CuAlSn2P4 (Pmn2_1) / r2SCAN+rVV10 / cell volume (Z = 2) 349.1 Å³